Computed values

When Ga1 Mg3 Ni2 [No. 227] is calculated with r²SCAN+DMFT at 600 K with a fixed double counting (remark: with mostly assumed scattering), the paramagnetic DMFT electronic thermal conductivity at 600 K is 43.3 W m⁻¹ K⁻¹.
We ran r²SCAN+DMFT at 600 K with a fixed double counting on B2 Cr1 [No. 166] (double counting: fixed, bands: r2scan, kelvin: 600) (remark: with mostly assumed scattering) and found that its paramagnetic DMFT electronic thermal conductivity at 600 K is 38.6 W m⁻¹ K⁻¹.